Simulation summary

## MgAg5In2 (I4/mmm)
r²SCAN results
Ag 4d PDOS at EF (states/eV/Ag atom): 0.042
In 5s PDOS at EF (states/eV/In atom): 0.11
In 5p PDOS at EF (states/eV/In atom): 0.46

## CeCmZr₂O₇ (Imma, #74)
r2SCAN+U results
effective mass of holes in the a direction: 27 m_0

## Ba₄La(BO₃)₃Te (C222₁, #20)
r2SCAN+rVV10 results
cell volume per atom: 17.3 Å^3/atom

## FeSbO₂Br (P2₁, #4)
HSE results
magnitude of the largest Fe magnetic moment within atomic spheres: 3.44 μ_B

## Cs₃BrCl₂ (P3̄m1, #164)
r2SCAN+rVV10 results
magnitude of CQ(Cl): 0.264 MHz
max. NQR freq. (Cl): 0.132 MHz

## MnP-type WP (Pnma)
r²SCAN results
G: 129 GPa
E: 326 GPa

## AgAuTeS₃ (P2₁/m, #11)
r²SCAN results
average QTAIM atomic volume of Ag: 21.3 Å³
average QTAIM atomic volume of Au: 21.7 Å³
average QTAIM atomic volume of Te: 27.8 Å³
average QTAIM atomic volume of S: 23.1 Å³

## cubic mercuric telluride (110)
r2SCAN+rVV10 results
surface energy: 0.26 J m⁻²